[r²SCAN+D4] YTeBr [Cmcm]: volume of the unit cell (12 atoms) = 422.6 Å³
[DFT (r2SCAN)] AgGaGeS4 [P1]: volume of the unit cell = 483.0 Å³, number of atoms in the cell = 21
[rev-vdW-DF2] Mg2Sc2Ag3Zn [P-4m2]: volume of the unit cell (Z = 1) = 147.8 Å³
[DFT (r2SCAN)] MgCuAu4Al2 [R-3m]: volume of the unit cell (hexagonal axes) = 380.6 Å³, number of atoms in the cell = 24
[DFT (PBE)] Rb4Li2Y3H11 [I4mm]: volume of the unit cell (Z = 2) = 795.2 Å³, volume per atom = 19.88 Å³
[DFT (r2SCAN)] RhIn2 [Fm-3m]: volume of the unit cell = 252.5 Å³, number of atoms in the cell = 12
[r²SCAN+rVV10] Cu3BeTe4 [I-42m]: volume of the unit cell = 382.7 Å³, number of atoms in the cell = 16, volume per atom = 23.92 Å³
[PET-MAD-S 1.6 (machine-learned potential)] TiNb2Si2C5 [P3m1]: volume of the unit cell = 123.7 Å³, number of atoms in the cell = 10
[vdW-DF3-opt2] Bi2HgB8N8 [R-3m]: volume of the unit cell (hexagonal axes, 57 atoms) = 780.9 Å³
[DFT (LDA)] Ni2In3Sn [Pn-3m]: volume of the unit cell = 222.9 Å³, number of formula units Z = 2
[DFT (PBEsol)] LiIr2SnGe2 [P63/mmc]: volume of the unit cell = 187.7 Å³, number of formula units Z = 2
[r²SCAN+rVV10] YRh3B2 [P6/mmm]: volume of the unit cell = 77.88 Å³, number of formula units Z = 1, volume per atom = 12.98 Å³
[r²SCAN+D4] K4Nb2S11 [Pca21]: volume of the unit cell = 1757 Å³, number of formula units Z = 4, volume per atom = 25.84 Å³
[DFT (r2SCAN)] Ba2PuO5(OH) [P1]: volume of the unit cell = 160.7 Å³, number of formula units Z = 1
[DFT (r2SCAN)] ordered MgS0.5Se0.5 [R3m]: volume of the unit cell (hexagonal axes) = 586.5 Å³, number of atoms in the cell = 24, volume per atom = 24.44 Å³
[DFT (r2SCAN)] Y5Au2 [C2/c]: volume of the unit cell = 793.0 Å³, number of formula units Z = 4, volume per atom = 28.32 Å³
[r²SCAN+rVV10] Cs2Ba2SrO4 [R-3m]: volume of the unit cell (hexagonal axes, Z = 3) = 625.6 Å³
[MEAM (force field)] Fe2Co [Cmme]: volume of the unit cell (Z = 4) = 138.0 Å³, volume per atom = 11.50 Å³
[OFR2] InAlGa2PSb3 [Cm]: volume of the unit cell = 441.4 Å³, number of formula units Z = 2, volume per atom = 27.58 Å³
[DFT (r2SCAN)] LiSrAs [P-6m2]: volume of the unit cell = 718.2 Å³, number of formula units Z = 10
[DFT (r2SCAN)] Ba2HfTiO6 [Fm-3m]: volume of the unit cell = 544.4 Å³, number of atoms in the cell = 40, volume per atom = 13.61 Å³
[DFT (PBEsol)] CdTaNi2 [P4/mmm]: volume of the unit cell = 58.48 Å³, number of formula units Z = 1
[DFT (PBEsol)] Sc2AlBi3 [P-6m2]: volume of the unit cell = 159.3 Å³, number of formula units Z = 1
[DFT (r2SCAN)] AgTaO3 [R3c]: volume of the unit cell (hexagonal axes) = 363.6 Å³, number of atoms in the cell = 30